First-principles data

mBJ gives Sr2ZrMnO6 (Fm-3m) (remark: not the ground state) a total magnetic moment of 3.0 μB per formula unit.
r²SCAN+rVV10 gives GaAl4N5 (R3m) a total magnetic moment of 0.00 μB per formula unit.
r2SCAN predicts that La2Sc2Sb3Te (R-3m) has a total magnetic moment of 0.00 μB per formula unit.
HISS gives NaMoGa2F6 (Fm-3m) (remark: another spin order may be lower) a total magnetic moment of 3.0 μB per formula unit.
r²SCAN+rVV10 gives MnBr3 (R-3c) a total magnetic moment of 4.0 μB per formula unit.
HSE06 predicts that LiIn5O8 (F-43m) has a total magnetic moment of 0.00 μB per formula unit.
r2SCAN gives Sr3WN3 (P6_3/m) a total magnetic moment of 0.00 μB per formula unit.
r²SCAN+U gives Al2VO4(PO4) (Amm2) a total magnetic moment of 0.00 μB per formula unit.
r2SCAN gives WIrPt2 (Pmmn) a total magnetic moment of 0.00 μB per formula unit.
r²SCANh gives Ba3Mo2O7 (I4/mmm) a total magnetic moment of 0.00 μB per formula unit.
r²SCAN+rVV10 predicts that Tm3Ni2Hg2 (Cmmm) (remark: 4f moments left out) has a total magnetic moment of 0.00 μB per formula unit.
rev-vdW-DF2 gives GaS (R3m) a total magnetic moment of 0.00 μB per formula unit.
r2SCAN predicts that chromium(III) oxide chloride (CrOCl) (Pmmn) has a total magnetic moment of 3.0 μB per formula unit.
r²SCAN+rVV10 gives Nb4WTe2S2 (C2/m) a total magnetic moment of 0.00 μB per formula unit.
PBEsol gives Cr4CN3 (Pm-3m) (remark: not the ground state; doubtful) a total magnetic moment of 5.87 μB per formula unit.
r2SCAN predicts that AgZn2WO6 (P1) has a total magnetic moment of 0.00 μB per formula unit.
LAK gives CaSrRu2O6 (Fm-3m) (remark: another spin order may be lower) a total magnetic moment of 4.12 μB per formula unit.
r2SCAN predicts that WCo2 (I4/mmm) has a total magnetic moment of 0.00 μB per formula unit.
HSE12 predicts that Ti3WO8 (Immm) (remark: another spin order may be lower) has a total magnetic moment of 2.00 μB per formula unit.
r2SCAN gives ZrCoBe (Cmcm) a total magnetic moment of 0.00 μB per formula unit.
r2SCAN predicts that K2Fe5S6 (F222) has a total magnetic moment of 0.00 μB per formula unit.
r2SCAN predicts that PdBe3 (I4/mmm) has a total magnetic moment of 0.00 μB per formula unit.
r2SCAN gives Sr4V4O11 (C2/m) a total magnetic moment of 0.00 μB per formula unit.
r2SCAN gives ScZrV2O6 (R3) a total magnetic moment of 0.00 μB per formula unit.
r²SCAN+rVV10 predicts that Na2CeBiSe4 (P2/m) has a total magnetic moment of 1.00 μB per formula unit.
HISS gives EuSi2 (I41/amd) (remark: other calculations of this phase find no net moment) a total magnetic moment of 7.02 μB per formula unit.
PBE gives Ti2Si (I4/mcm) a total magnetic moment of 0.00 μB per formula unit.
r²SCAN+rVV10 gives La10Al5Br4 (I4/mcm) a total magnetic moment of 0.03 μB per formula unit.
LAK predicts that B20 iron monogermanide (P2_13) (remark: in its own antiferromagnetic order) has a total magnetic moment of 0.00 μB per formula unit.
r²SCAN+rVV10 predicts that Ca6Bi3O (Cc) (remark: the magnetic order is undecided) has a total magnetic moment of 0.93 μB per formula unit.
r2SCAN gives Li2CdMn4N4 (Pmm2) (remark: the magnetic order is undecided) a total magnetic moment of 0.00 μB per formula unit.
r2SCAN gives Ca2SbO3(OH)3 (Pmn2_1) a total magnetic moment of 0.00 μB per formula unit.